r2SCAN predicts that ScCoPdIn (F-43m) has an ε<sub>2</sub>^inter(0.5 eV) of 17, an ε<sub>2</sub>^inter(0.75 eV) of 17, an ε<sub>2</sub>^inter(1 eV) of 45, an ε<sub>2</sub>^inter(1.25 eV) of 41, an ε<sub>2</sub>^inter(1.5 eV) of 19 and an ε<sub>2</sub>^inter(2 eV) of 14.

r2SCAN gives Y<sub>3</sub>Mg<sub>2</sub>RhIr<sub>2</sub>Sn (Amm2, No. 38) an ε<sub>2</sub>^inter(3 eV) of 14 and an ε<sub>2</sub>^inter(5 eV) of 7.0.

r2SCAN gives CaYGaGe (Amm2, No. 38) an ε<sub>2</sub>^inter(0.5 eV) of 19, an ε<sub>2</sub>^inter(0.75 eV) of 19, an ε<sub>2</sub>^inter(1 eV) of 12, an ε<sub>2</sub>^inter(1.25 eV) of 14, an ε<sub>2</sub>^inter(1.5 eV) of 16 and an ε<sub>2</sub>^inter(2 eV) of 14.

r2SCAN predicts that CaY<sub>2</sub>Al<sub>9</sub> (R-3m, No. 166) has an ε<sub>2</sub>^inter(3 eV) of 19 and an ε<sub>2</sub>^inter(5 eV) of 4.7.

r²SCAN+rVV10 predicts that Ca2Pd3Bi4 (I4/mmm) has an ε<sub>2</sub>^inter(3 eV) of 10 and an ε<sub>2</sub>^inter(5 eV) of 6.4.

r2SCAN predicts that tetragonal Pd2AlBi (P4/mmm) has an ε<sub>2</sub>^inter(0.5 eV) of 52, an ε<sub>2</sub>^inter(0.75 eV) of 32, an ε<sub>2</sub>^inter(1 eV) of 22, an ε<sub>2</sub>^inter(1.25 eV) of 17, an ε<sub>2</sub>^inter(1.5 eV) of 22 and an ε<sub>2</sub>^inter(2 eV) of 24.

r2SCAN predicts that HfZrSb (I4/mmm, No. 139) has an ε<sub>2</sub>^inter(3 eV) of 9.4 and an ε<sub>2</sub>^inter(5 eV) of 12.

r2SCAN gives BaAu<sub>2</sub> (P6/mmm, No. 191) an ε<sub>2</sub>^inter(3 eV) of 5.6 and an ε<sub>2</sub>^inter(5 eV) of 5.3.

r2SCAN gives Sr<sub>2</sub>PdCu (P2<sub>1</sub>/m, No. 11) an ε<sub>2</sub>^inter(0.5 eV) of 16, an ε<sub>2</sub>^inter(0.75 eV) of 14, an ε<sub>2</sub>^inter(1 eV) of 17, an ε<sub>2</sub>^inter(1.25 eV) of 16, an ε<sub>2</sub>^inter(1.5 eV) of 16 and an ε<sub>2</sub>^inter(2 eV) of 11.

r2SCAN gives Cr<sub>2</sub>NiRu (P4/mmm, No. 123) an ε<sub>2</sub>^inter(0.5 eV) of 82, an ε<sub>2</sub>^inter(0.75 eV) of 39, an ε<sub>2</sub>^inter(1 eV) of 42, an ε<sub>2</sub>^inter(1.25 eV) of 43, an ε<sub>2</sub>^inter(1.5 eV) of 38 and an ε<sub>2</sub>^inter(2 eV) of 35.

r2SCAN predicts that Ti<sub>5</sub>MoFe<sub>4</sub> (P4/mmm, No. 123) has an ε<sub>2</sub>^inter(3 eV) of 29 and an ε<sub>2</sub>^inter(5 eV) of 11.

r2SCAN gives TiMnCu<sub>4</sub>In<sub>2</sub> (P4/mmm, No. 123) an ε<sub>2</sub>^inter(3 eV) of 13 and an ε<sub>2</sub>^inter(5 eV) of 9.1.

r²SCAN+rVV10 gives BaAl (R-3m) an ε<sub>2</sub>^inter(0.5 eV) of 34, an ε<sub>2</sub>^inter(0.75 eV) of 23, an ε<sub>2</sub>^inter(1 eV) of 18, an ε<sub>2</sub>^inter(1.25 eV) of 20, an ε<sub>2</sub>^inter(1.5 eV) of 14 and an ε<sub>2</sub>^inter(2 eV) of 13.

r2SCAN predicts that Y<sub>2</sub>CuZn<sub>5</sub> (Cmcm, No. 63) has an ε<sub>2</sub>^inter(0.5 eV) of 107, an ε<sub>2</sub>^inter(0.75 eV) of 76, an ε<sub>2</sub>^inter(1 eV) of 52, an ε<sub>2</sub>^inter(1.25 eV) of 37, an ε<sub>2</sub>^inter(1.5 eV) of 21 and an ε<sub>2</sub>^inter(2 eV) of 11.

r2SCAN predicts that Sc<sub>2</sub>NiSn (P2<sub>1</sub>/m, No. 11) has an ε<sub>2</sub>^inter(3 eV) of 13 and an ε<sub>2</sub>^inter(5 eV) of 8.3.

r²SCAN+rVV10 gives SbSe (C2/m, No. 12) an ε<sub>2</sub>^inter(0.5 eV) of 19, an ε<sub>2</sub>^inter(0.75 eV) of 14, an ε<sub>2</sub>^inter(1 eV) of 11, an ε<sub>2</sub>^inter(1.25 eV) of 12, an ε<sub>2</sub>^inter(1.5 eV) of 12 and an ε<sub>2</sub>^inter(2 eV) of 12.

r2SCAN predicts that Sc2Pd9Zn (P4/mmm) has an ε<sub>2</sub>^inter(0.5 eV) of 78, an ε<sub>2</sub>^inter(0.75 eV) of 38, an ε<sub>2</sub>^inter(1 eV) of 20, an ε<sub>2</sub>^inter(1.25 eV) of 15, an ε<sub>2</sub>^inter(1.5 eV) of 15 and an ε<sub>2</sub>^inter(2 eV) of 21.

r2SCAN predicts that SrAu<sub>4</sub>In<sub>5</sub> (C2/m, No. 12) has an ε<sub>2</sub>^inter(0.5 eV) of 73, an ε<sub>2</sub>^inter(0.75 eV) of 59, an ε<sub>2</sub>^inter(1 eV) of 44, an ε<sub>2</sub>^inter(1.25 eV) of 36, an ε<sub>2</sub>^inter(1.5 eV) of 32 and an ε<sub>2</sub>^inter(2 eV) of 22.

r2SCAN gives Ca<sub>2</sub>Pd<sub>4</sub>AuSn<sub>3</sub> (P-4m2, No. 115) an ε<sub>2</sub>^inter(3 eV) of 6.3 and an ε<sub>2</sub>^inter(5 eV) of 5.2.

r2SCAN gives SrAu<sub>3</sub>Ga<sub>3</sub> (Pmmn, No. 59) an ε<sub>2</sub>^inter(3 eV) of 11 and an ε<sub>2</sub>^inter(5 eV) of 5.3.

r2SCAN gives Pd<sub>6</sub>Au<sub>5</sub>Al (Immm, No. 71) an ε<sub>2</sub>^inter(0.5 eV) of 20, an ε<sub>2</sub>^inter(0.75 eV) of 30, an ε<sub>2</sub>^inter(1 eV) of 32, an ε<sub>2</sub>^inter(1.25 eV) of 31, an ε<sub>2</sub>^inter(1.5 eV) of 28 and an ε<sub>2</sub>^inter(2 eV) of 17.

r2SCAN predicts that Ru<sub>2</sub>ZrIn (Fm-3m, No. 225) has an ε<sub>2</sub>^inter(0.5 eV) of 66, an ε<sub>2</sub>^inter(0.75 eV) of 12, an ε<sub>2</sub>^inter(1 eV) of 15, an ε<sub>2</sub>^inter(1.25 eV) of 12, an ε<sub>2</sub>^inter(1.5 eV) of 16 and an ε<sub>2</sub>^inter(2 eV) of 26.

r2SCAN gives Zr<sub>2</sub>Ni<sub>3</sub>Si (P6<sub>3</sub>/mmc, No. 194) an ε<sub>2</sub>^inter(0.5 eV) of 85, an ε<sub>2</sub>^inter(0.75 eV) of 62, an ε<sub>2</sub>^inter(1 eV) of 50, an ε<sub>2</sub>^inter(1.25 eV) of 29, an ε<sub>2</sub>^inter(1.5 eV) of 31 and an ε<sub>2</sub>^inter(2 eV) of 27.

r²SCAN+rVV10 gives AsP (P2<sub>1</sub>/m, No. 11) an ε<sub>2</sub>^inter(0.5 eV) of 0.00, an ε<sub>2</sub>^inter(0.75 eV) of 0.01, an ε<sub>2</sub>^inter(1 eV) of 0.05, an ε<sub>2</sub>^inter(1.25 eV) of 0.13, an ε<sub>2</sub>^inter(1.5 eV) of 0.33 and an ε<sub>2</sub>^inter(2 eV) of 2.7.

r2SCAN gives Th<sub>2</sub>CmO<sub>6</sub> (P-3m1, No. 164) an ε<sub>2</sub>^inter(0.5 eV) of 0.92, an ε<sub>2</sub>^inter(0.75 eV) of 0.37, an ε<sub>2</sub>^inter(1 eV) of 0.62, an ε<sub>2</sub>^inter(1.25 eV) of 0.96, an ε<sub>2</sub>^inter(1.5 eV) of 1.5 and an ε<sub>2</sub>^inter(2 eV) of 1.2.

r2SCAN predicts that VMnGa<sub>2</sub> (P4/mmm, No. 123) has an ε<sub>2</sub>^inter(0.5 eV) of 54, an ε<sub>2</sub>^inter(0.75 eV) of 44, an ε<sub>2</sub>^inter(1 eV) of 40, an ε<sub>2</sub>^inter(1.25 eV) of 36, an ε<sub>2</sub>^inter(1.5 eV) of 28 and an ε<sub>2</sub>^inter(2 eV) of 20.

r2SCAN predicts that Sc<sub>3</sub>ZnC (Imma, No. 74) has an ε<sub>2</sub>^inter(0.5 eV) of 20, an ε<sub>2</sub>^inter(0.75 eV) of 13, an ε<sub>2</sub>^inter(1 eV) of 17, an ε<sub>2</sub>^inter(1.25 eV) of 18, an ε<sub>2</sub>^inter(1.5 eV) of 18 and an ε<sub>2</sub>^inter(2 eV) of 14.

r2SCAN predicts that Ca<sub>3</sub>In (P6<sub>3</sub>/mmc, No. 194) has an ε<sub>2</sub>^inter(3 eV) of 6.3 and an ε<sub>2</sub>^inter(5 eV) of 3.6.

r2SCAN predicts that Sc<sub>2</sub>HfTi<sub>3</sub>N<sub>6</sub> (C2/m, No. 12) has an ε<sub>2</sub>^inter(0.5 eV) of 46, an ε<sub>2</sub>^inter(0.75 eV) of 15, an ε<sub>2</sub>^inter(1 eV) of 19, an ε<sub>2</sub>^inter(1.25 eV) of 7.7, an ε<sub>2</sub>^inter(1.5 eV) of 4.7 and an ε<sub>2</sub>^inter(2 eV) of 2.6.

r2SCAN gives Mg3CuZn2 (Cmmm) an ε<sub>2</sub>^inter(0.5 eV) of 49, an ε<sub>2</sub>^inter(0.75 eV) of 41, an ε<sub>2</sub>^inter(1 eV) of 50, an ε<sub>2</sub>^inter(1.25 eV) of 65, an ε<sub>2</sub>^inter(1.5 eV) of 33 and an ε<sub>2</sub>^inter(2 eV) of 12.

r2SCAN gives Rh<sub>3</sub>SnB (R-3m, No. 166) an ε<sub>2</sub>^inter(0.5 eV) of 46, an ε<sub>2</sub>^inter(0.75 eV) of 46, an ε<sub>2</sub>^inter(1 eV) of 34, an ε<sub>2</sub>^inter(1.25 eV) of 28, an ε<sub>2</sub>^inter(1.5 eV) of 35 and an ε<sub>2</sub>^inter(2 eV) of 32.

r2SCAN gives Ca<sub>3</sub>Cu<sub>9</sub>Al<sub>2</sub> (Immm, No. 71) an ε<sub>2</sub>^inter(3 eV) of 6.2 and an ε<sub>2</sub>^inter(5 eV) of 5.2.